Simulation summary

- Co$_9$AgCu$_2$ [P$\bar{1}$, No. 2]: EAM (force field) cell volume 284.2 Å³, number of atoms in the cell 24
- face-centered cubic tantalum: vdW-DF-cx cell volume V (4 atoms) 73.48 Å³, volume per atom 18.37 Å³
- CuAu-ordered AlGaAs$_2$ [P$\bar{4}$m2, No. 115]: GFN1-xTB (tight binding) volume of the unit cell 91.21 Å³, number of formula units Z 1
- Ba$_2$Al$_5$ [Cmcm, No. 63]: DFT (r2SCAN) conventional cell volume (28 atoms) 798.6 Å³
- MoWCu2Rh2 [Imm2]: DFT (PBEsol) volume of the conventional unit cell 162.2 Å³, number of formula units Z 2
- IrPdSi$_2$ [Pmc2$_1$, No. 26]: DFT (LDA) volume of the unit cell (8 atoms) 113.6 Å³, volume per atom 14.20 Å³
- Cs2AlTaO5 [P4/nmm]: DFT (r2SCAN) unit cell volume 315.4 Å³, number of atoms in the cell 18, volume per atom 17.52 Å³
- ThAu$_2$Hg [Pmmn, No. 59]: DFT (r2SCAN) unit cell volume 180.3 Å³, number of formula units Z 2